{"compound": "Pb4S3Se2Zn", "space_group": "No. 107", "method": "r2SCAN", "volume of the conventional unit cell (Z = 2) [Å³]": 527.0}
{"compound": "intermetallic VRh3Zn2", "space_group": "No. 65", "method": "r2SCAN", "volume of the conventional unit cell [Å³]": 320.6, "number of atoms in the cell": 24, "volume per atom [Å³]": 13.36}
{"compound": "As2In4NP", "space_group": "No. 111", "method": "PET-MAD-S 1.6 (machine-learned potential)", "volume of the conventional unit cell [Å³]": 191.8, "number of formula units Z": 1}
{"compound": "IrPtGe", "space_group": "F-43m", "method": "PBEsol", "volume of the conventional unit cell [Å³]": 190.2, "number of atoms in the cell": 12, "volume per atom [Å³]": 15.85}
{"compound": "cesium terbium cadmium selenide (CsTbCdSe3)", "space_group": "No. 63", "method": "r2SCANh", "volume of the conventional unit cell [Å³]": 771.1, "number of formula units Z": 4, "volume per atom [Å³]": 32.13}
{"compound": "AlO4Sb", "space_group": "No. 4", "method": "HISS+SOC", "volume of the conventional unit cell (Z = 2) [Å³]": 243.5}
{"compound": "tin tungsten oxide (SnWO5)", "space_group": "No. 6", "method": "PET-OMAD-S (machine-learned potential)", "volume of the conventional unit cell [Å³]": 95.48, "number of formula units Z": 1}
{"compound": "intermetallic MgZrIrAl", "space_group": "No. 216", "method": "vdW-DF", "volume of the conventional unit cell [Å³]": 276.9, "number of atoms in the cell": 16}
{"compound": "cesium lithium vanadium sulfide (Cs2LiVS4)", "space_group": "No. 70", "method": "r2SCAN", "volume of the conventional unit cell (64 atoms) [Å³]": 2000}
{"compound": "Y2InAl", "space_group": "Amm2", "method": "PET-OMAD-S (machine-learned potential)", "volume of the conventional unit cell (8 atoms) [Å³]": 206.5}
{"compound": "rubidium scandium indium oxide (Rb2ScInO4)", "space_group": "No. 166", "method": "r2SCAN", "volume of the conventional unit cell (hexagonal axes, Z = 3) [Å³]": 361.9, "volume per atom [Å³]": 15.08}
{"compound": "Sc6CuZn5", "space_group": "Cmmm", "method": "r2SCAN", "volume of the conventional unit cell (Z = 2) [Å³]": 437.3}